Calculated properties

At the DFT-r2SCAN level, La2Ir3AuSb4 [P-4m2] shows a permittivity at 633 nm (ε1) of 3.4 and a permittivity at 633 nm (ε2) of 12.

According to DFT-r2SCAN, V4AlC3 MAX phase has a permittivity at 633 nm (ε1) of 2.1 and a permittivity at 633 nm (ε2) of 23.

At the DFT-r2SCAN level, NbWMo [P3m1] shows a permittivity at 633 nm (ε1) of -3.0 and a permittivity at 633 nm (ε2) of 25.

According to DFT-r2SCAN, HfZrNiP [P2_1/m, #11] has a permittivity at 633 nm (ε1) of 3.0 and a permittivity at 633 nm (ε2) of 15.

At the DFT-r2SCAN level, La2Ir2AsPO2 [P4mm, #99] shows a permittivity at 633 nm (ε1) of 8.6 and a permittivity at 633 nm (ε2) of 4.8.

At the DFT-r2SCAN level, Sc2TiPd5 [Pbam] shows a permittivity at 633 nm (ε1) of 3.3 and a permittivity at 633 nm (ε2) of 17.

At the DFT-r2SCAN level, MgNi7P2 [I4/mmm, #139] shows a permittivity at 633 nm (ε1) of -7.1 and a permittivity at 633 nm (ε2) of 21.

At the DFT-r2SCAN level, BaMg3Pt2 [C2/m, #12] shows a permittivity at 633 nm (ε1) of -9.8 and a permittivity at 633 nm (ε2) of 14.

At the DFT-r2SCAN level, V5GaAl2 [I4/mmm, #139] shows a permittivity at 633 nm (ε1) of 2.0 and a permittivity at 633 nm (ε2) of 23.

At the r2SCAN+rVV10 level, In4Bi3 [R-3, #148] shows a permittivity at 633 nm (ε1) of -20 and a permittivity at 633 nm (ε2) of 32.

According to DFT-r2SCAN, ScIrAl [Pnma, #62] has a permittivity at 633 nm (ε1) of -0.22 and a permittivity at 633 nm (ε2) of 17.

According to DFT-r2SCAN, Hf3Ti2Ge3 [P6_3/mcm, #193] has a permittivity at 633 nm (ε1) of 12 and a permittivity at 633 nm (ε2) of 22.

According to r2SCAN+rVV10, Sb2Te [Cmcm, #63] has a permittivity at 633 nm (ε1) of -33 and a permittivity at 633 nm (ε2) of 13.

According to DFT-r2SCAN, Pd7Pt2Bi2 [Imm2, #44] has a permittivity at 633 nm (ε1) of -11 and a permittivity at 633 nm (ε2) of 22.

According to DFT-r2SCAN, ScCo4In [F-43m] has a permittivity at 633 nm (ε1) of -4.7 and a permittivity at 633 nm (ε2) of 24.

At the DFT-r2SCAN level, Ag2Au2Ge [C2/m, #12] shows a permittivity at 633 nm (ε1) of -14 and a permittivity at 633 nm (ε2) of 23.

According to DFT-r2SCAN, Ni2Ta9S6 [P-62m, #189] has a permittivity at 633 nm (ε1) of 2.2 and a permittivity at 633 nm (ε2) of 20.

At the DFT-r2SCAN level, SrPd3Al2 [Cmcm, #63] shows a permittivity at 633 nm (ε1) of -11 and a permittivity at 633 nm (ε2) of 13.

According to DFT-r2SCAN, Nb2VAuN [P4/mmm, #123] has a permittivity at 633 nm (ε1) of 7.9 and a permittivity at 633 nm (ε2) of 23.

At the DFT-r2SCAN level, MnNiGa2 [P4/mmm, #123] shows a permittivity at 633 nm (ε1) of 1.6 and a permittivity at 633 nm (ε2) of 17.

At the DFT-r2SCAN level, Pd2RhSe2 [Ibam, #72] shows a permittivity at 633 nm (ε1) of 0.46 and a permittivity at 633 nm (ε2) of 23.

At the DFT-r2SCAN level, ordered CaIn1.5Ga0.5 [P3m1, #156] shows a permittivity at 633 nm (ε1) of 7.9 and a permittivity at 633 nm (ε2) of 63.

At the DFT-r2SCAN level, Rh3Pt5 [P4/mmm] shows a permittivity at 633 nm (ε1) of -25 and a permittivity at 633 nm (ε2) of 26.

According to DFT-r2SCAN, La3ScIr8 [R3m, #160] has a permittivity at 633 nm (ε1) of -14 and a permittivity at 633 nm (ε2) of 34.

According to DFT-r2SCAN, Ba2Ni5Ge4 [C2/m, #12] has a permittivity at 633 nm (ε1) of -1.2 and a permittivity at 633 nm (ε2) of 13.

At the DFT-r2SCAN level, NbCoZn2 [F-43m, #216] shows a permittivity at 633 nm (ε1) of 7.9 and a permittivity at 633 nm (ε2) of 29.

According to DFT-r2SCAN, Ti2TaCo [P4/mmm, #123] has a permittivity at 633 nm (ε1) of -0.39 and a permittivity at 633 nm (ε2) of 24.

According to DFT-r2SCAN, ordered Mg0.5Zn0.5Ni [Fm-3m, #225] has a permittivity at 633 nm (ε1) of -8.6 and a permittivity at 633 nm (ε2) of 14.

At the DFT-r2SCAN level, Ni5Cu2Sb [I4/mmm] shows a permittivity at 633 nm (ε1) of -10 and a permittivity at 633 nm (ε2) of 20.

According to DFT-r2SCAN, Ti9C2O4 [P-3c1, #165] has a permittivity at 633 nm (ε1) of 1.1 and a permittivity at 633 nm (ε2) of 18.

At the DFT-r2SCAN level, Pd8Sb [I4/mmm, #139] shows a permittivity at 633 nm (ε1) of -12 and a permittivity at 633 nm (ε2) of 20.

At the DFT-r2SCAN level, HfGe2 [P6222] shows a permittivity at 633 nm (ε1) of 1.6 and a permittivity at 633 nm (ε2) of 32.